Simulation summary

HSE06 hybrid DFT run on NbPdCu4 in F-43m finished: near-Fermi-level density of states (DOS, window half-width ≈ 0.2 eV) = 0.476 states/eV per atom, isotropic shear modulus μ (Hill approximation) = 79.27 GPa, E_VRH = 206.2 GPa, elastic modulus C11 = 276.0 GPa, elastic modulus C12 = 121.0 GPa, elastic modulus C44 = 80.45 GPa
r2SCAN meta-GGA run on YAuO3 in R-3c finished: calculated VBM–CBM gap = 0.00 eV
r2SCAN meta-GGA run on TiCu2Al in Fm-3m, uniaxial strain ∥ [110]: -1.5% finished: wavenumber of the lowest-lying optical phonon at the Brillouin zone centre (negative if imaginary) = 142.5 cm⁻¹
r2SCAN meta-GGA run on Fe2NiGaN in P4/mmm finished: gallium electric field gradient (V_zz) = -2.67 ×10²¹ V/m², asymmetry parameter of the electric field gradient at Ga = 0.00, magnitude of e²qQ/h at the Ga site = 11.0 MHz, highest zero-field quadrupole resonance frequency of the Ga nuclei = 5.51 MHz, nitrogen electric field gradient (V_zz) = 0.99 ×10²¹ V/m², asymmetry parameter of the electric field gradient at N = 0.00
PET-OMat-S (machine-learned potential) run on HfNbMo2N4 in P-3m1, P-3m1 order with 0% unlike pairs finished: formation energy per atom = -0.78 eV atom⁻¹
r2SCAN+rVV10 run on Y6CN2 in C2/m finished: shortest Y–N bond length = 2.40 Å, shortest Y–C bond length = 2.46 Å
r2SCAN meta-GGA run on Ga4NAs2Sb(100) in I-42m, 5.5 Å thick film finished: avg. NN distance r_NN = 2.203 Å, slab thickness between the outermost nuclei = 3.221 Å, separation of the closest pair of atoms = 1.974 Å
r2SCAN+rVV10 run on CaEuAuBi in F-43m finished: Eu magnetic moment = 6.88 Bohr magnetons, Bi magnetic moment = -0.06 Bohr magnetons
DFT (PBEsol) run on LaCoGa3 in I4mm finished: wavenumber of the lowest-lying optical phonon at the Brillouin zone centre (negative if imaginary) = 70.60 cm⁻¹, 300 K lattice-scattering resistivity in the basal plane = 41.37 μΩ cm, phonon-limited resistivity along the c axis at 300 K = 68.86 μΩ cm, EPC constant λ = 0.737, electron MFP at 300 K = 3.010 nm
r2SCAN meta-GGA run on Ag3Al in P4/nmm finished: V/N = 16.9 A^3/atom
r2SCAN meta-GGA run on MgPt6Zn in P4/mmm finished: 450 nm reflectance = 65 %, 550 nm reflectance = 67 %, 633 nm reflectance = 62 %, 650 nm reflectance = 63 %
r2SCAN meta-GGA run on LiCd2InSe4 in Pmn2_1 finished: bulk modulus K = 41 GPa
r2SCAN meta-GGA run on Ni3PtGe2 in P4mm finished: V/N = 12.9 A^3/atom
r2SCAN meta-GGA run on Ba2PdSn2 in C2/m finished: V/N = 33.0 A^3/atom
r2SCAN with HSE06 band edges run on ZnSe(001)/CoSi2 interface (remark: this method failed a lab check: a barrier's change between two contacts on one III–V crystal; this method failed a lab check: a barrier's change between two nitrides or other such compounds on Si or Ge) finished: E_c − E_F at the interface = 1.09 eV, E_F − E_v at the interface = 1.20 eV
r2SCAN shifted to the HSE06 gap run on zinc rhodium oxide (ZnRh2O4) in Fd-3m finished: long-wavelength refractive index = 2.46, ε_∞ = 6.04, RI at 589 nm = 2.61, Abbe number V_d = 11, direct optical absorption onset E_onset at 1 μm⁻¹ = 3.06 eV, calculated absorption onset energy minus bandgap = 0.16 eV